Calculated properties

| Formula | Space group | Theory | Unit-cell volume (hexagonal axes, Z = 3) [Å³] | Volume per atom [Å³] |
|---|---|---|---|---|
| rhombohedral TlLaSe2 | R-3m | r²SCAN+rVV10 | 380.3 | 31.69 |